| Crystal | Space group | Case | Theory | Remark | Result |
|---|---|---|---|---|---|
| AgCu7 | Fm-3m | - | PBEsol+SOC | - | average DOS within approximately ±0.2 eV of the Fermi level 0.317 states/eV per atom |
| rhombohedral Tl4Rh3 | R-3m | - | PBEsol | - | average DOS within approximately ±0.2 eV of the Fermi level 0.700 states/eV per atom |
| stannite Cu2MnSnSe4 | I-42m | - | r2SCAN | - | average DOS within approximately ±0.2 eV of the Fermi level 0.044 states/eV per atom; spin polarisation near the Fermi level 59.33 %; largest local spin magnetic moment μ_spin 4.399 Bohr magnetons |
| tetragonal AlW2 | I4/mmm | - | PBEsol | - | average DOS within approximately ±0.2 eV of the Fermi level 0.719 states/eV per atom; average Fermi velocity 3.814 10⁵ m/s; Hill shear modulus 103.8 GPa; Young's modulus (Voigt–Reuss–Hill average) 270.0 GPa; elastic tensor component C11 349.9 GPa; elastic tensor component C12 182.2 GPa |
| Mo2Au | I4/mmm | at 10 GPa | r2SCAN | - | average DOS within approximately ±0.2 eV of the Fermi level 0.648 states/eV per atom; average Fermi velocity 5.933 10⁵ m/s |
| orthorhombic CuCoRuW | Pmmm | - | HSE06 | - | average DOS within approximately ±0.2 eV of the Fermi level 0.221 states/eV per atom; average Fermi velocity 5.105 10⁵ m/s |
| orthorhombic PbSiC2 | Pmm2 | at a pressure of 1.5 GPa | r²SCAN+rVV10 | - | average DOS within approximately ±0.2 eV of the Fermi level 0.305 states/eV per atom |
| rhombohedral AuPdO2 | R-3m | keeping the PdGaO2 lattice | HSE12 | - | average DOS within approximately ±0.2 eV of the Fermi level 0.642 states/eV per atom; average Fermi velocity 3.807 10⁵ m/s |
| Fe3CuN | Pm-3m | - | PBEsol | - | average DOS within approximately ±0.2 eV of the Fermi level 1.098 states/eV per atom; spin polarisation near the Fermi level -36.45 %; Hill shear modulus 95.58 GPa; Young's modulus (Voigt–Reuss–Hill average) 247.5 GPa; elastic tensor component C11 345.5 GPa; elastic tensor component C12 128.9 GPa |
| rhombohedral Cu3Ir(11-20) surface | R-3m | 6.5 Å thin film | r2SCAN | - | average DOS within approximately ±0.2 eV of the Fermi level 0.739 states/eV per atom |
| rhombohedral Ni3Zn2As | R-3m | - | SCAN | doubtful: the average over energy may be far from the value at the Fermi level itself, and can even change the other way | average DOS within approximately ±0.2 eV of the Fermi level 0.540 states/eV per atom |
| hexagonal Nb3Ta4 | P6/mmm | -3.6% biaxial strain parallel to (0001), zero out-of-plane strain | PBEsol | - | average DOS within approximately ±0.2 eV of the Fermi level 0.790 states/eV per atom; strain energy 71.97 meV per atom; average in-plane stress (tensile positive) -19.70 GPa |
| SnPbSe2 | - | two-dimensional (2D) nanosheet, bilayer, parallel stacking, Pb over Sn | r2SCAN | - | average DOS within approximately ±0.2 eV of the Fermi level 0.288 states/eV per atom |
| SnPbGe2 | P-4m2 | - | LDA | - | average DOS within approximately ±0.2 eV of the Fermi level 0.109 states/eV per atom |
| blue gold (In2Au) | - | ε_[111] = -1.5%, uniaxial | LDA | - | average DOS within approximately ±0.2 eV of the Fermi level 0.346 states/eV per atom; average Fermi velocity 11.47 10⁵ m/s |
| monoclinic MoP2 | C2/m | - | PBEsol+SOC | - | average DOS within approximately ±0.2 eV of the Fermi level 0.242 states/eV per atom |
| tetragonal ZnY5 | P4/mmm | - | r2SCAN | - | average DOS within approximately ±0.2 eV of the Fermi level 1.327 states/eV per atom; isotropically averaged Drude plasma energy 2.793 eV; unscreened plasma energy in the basal plane 3.054 eV; Drude plasma energy ħω_p along the c axis 2.178 eV; orientationally averaged ρλ figure of merit 18.03 10⁻¹⁶ Ω m²; in-plane ρλ product 16.07 10⁻¹⁶ Ω m² |
| trigonal Ge3Si2C | P3m1 | +1% biaxial strain parallel to (10-10), zero out-of-plane strain | r2SCAN | - | average DOS within approximately ±0.2 eV of the Fermi level 0.065 states/eV per atom; strain energy 2.737 meV per atom; average in-plane stress (tensile positive) 2.339 GPa |
| HgSnSeTe | Amm2 | - | HSE06 | - | average DOS within approximately ±0.2 eV of the Fermi level 0.353 states/eV per atom; average Fermi velocity 10.33 10⁵ m/s |
| hexagonal ZnAg4Sr | P-6m2 | ε_biax = +2% in the (0001) plane | LDA | doubtful | average DOS within approximately ±0.2 eV of the Fermi level 0.433 states/eV per atom |
| monoclinic Nb3Zr2Hf2N7(1 0 0) surface | C2/m | 9.9 Å thin film | PBEsol | doubtful | average DOS within approximately ±0.2 eV of the Fermi level 0.446 states/eV per atom |
| orthorhombic FeVB2 | Amm2 | at a pressure of 10 GPa | SOGGA11 | - | average DOS within approximately ±0.2 eV of the Fermi level 0.622 states/eV per atom; average Fermi velocity 2.771 10⁵ m/s; spin polarisation near the Fermi level -14.14 %; largest local spin magnetic moment μ_spin 1.496 Bohr magnetons |
| orthorhombic Au5Mn | Cmmm | - | r2SCAN | - | average DOS within approximately ±0.2 eV of the Fermi level 0.319 states/eV per atom; spin polarisation near the Fermi level -20.01 %; largest local spin magnetic moment μ_spin 4.434 Bohr magnetons |
| monoclinic IrRu2V3 | C2/m | keeping the V3Co2Ir lattice | OFR2 | - | average DOS within approximately ±0.2 eV of the Fermi level 1.126 states/eV per atom |